formula  space group  theory  result
GeMn2Ni5  #123  r2SCAN  conventional cell volume (8 atoms) 92.72 Å³
Ir2MgSe6  #65  MACE-MPA-0 (machine-learned potential)  cell volume 818.3 Å³; number of atoms in the cell 36